compound  symmetry  functional  volume per atom [A^3/atom]
tetragonal SrCu₂O₂  I4₁/amd, no. 141  MS2  14.6